Calculated properties

r2SCANh run on K3Cr2P3S12 in P21/c (remark: in its own antiferromagnetic order) finished: net moment per formula unit = 0.00 μB
DFT (PBEsol) run on Mg-Co-Ga compound Mg₂Co₂Ga in Immm (remark: other calculations of this phase find no net moment) finished: net moment per formula unit = 1.07 μB